First-principles data

crystal & symmetry & functional & result \\
\hline
orthorhombic Al$_{5}$Nb$_{3}$ & Pmmm & DFT (r2SCAN) & volume of the unit cell (Z = 1) 129.6 Å³ \\
hexagonal AlAuLi & P6$_{3}$/mmc & DFT (r2SCAN) & volume of the unit cell 94.14 Å³; number of atoms in the cell 6; volume per atom 15.69 Å³ \\